{"compound": "B45H15N40 glass (2.411 g/cc)", "method": "r2SCAN+rVV10", "remark": "a learned potential made the glass", "cell pressure [GPa]": 3.3}